Computed values

Crystal, Symmetry, Case, Method, Remark, Result
"silicon barium lanthanum aluminum oxynitride glass (Ba/(Si+Ba+La+Al) = 0.2, La/(Si+Ba+La+Al) = 0.08, Al/(Si+Ba+La+Al) = 0.06, N/(N+O) = 0.17)", -, -, r2SCAN, a learned potential made the glass, dielectric constant κ (static) 9.185
InSnTe3, P-31m, -, rVV10, -, lowest optical-branch frequency at the BZ center (negative for an imaginary mode) 17.74 cm-1
HfFeZn11, "C2/m, #12", -, r2SCAN, -, main component Vzz of the EFG tensor at Hf -13.4 ×10²¹ V/m²; hafnium electric field gradient (EFG) asymmetry parameter 0.11; size of the Hf NMR quadrupolar coupling CQ 1090 MHz; highest Hf NQR frequency 233 MHz; main component Vzz of the EFG tensor at Fe 1.06 ×10²¹ V/m²; iron electric field gradient (EFG) asymmetry parameter 0.38
Y5P4Sb, "R-3m, #166", -4.5% isotropic strain within the (10-10) plane, PBEsol, -, cell volume per atom 22 Å3/atom
CuAgIn2Se2Te2, "P1, #1", strained +0.75% in shear between [010] and [100], HSE06, -, calculated smallest direct gap 0.894 eV; energy difference ΔE with respect to the unstrained lattice 0.131 meV/atom; τ 0.192 GPa
"TiRu(111) contact on hexagonal CdS(0001)A, fit 3", -, -, r²SCAN+rVV10 with HSE06 band edges, this method failed a lab check: a barrier's change between two metals on one substrate, n-type Schottky barrier height -0.0705 eV; p-type Schottky barrier height 2.26 eV
Mg3HfRh4, P4/mmm, "(101) surface, ending in half a plane of Mg over 2 Rh", r2SCAN, -, E_surf 2.1 J/m2
NiPdSi2, Pmn21, -, r2SCAN, -, mass density 6.85 g/cm^3; energy above the convex hull of competing phases 68 meV/atom; cohesion energy 4.96 eV atom⁻¹; N(EF) 0.26 per eV per atom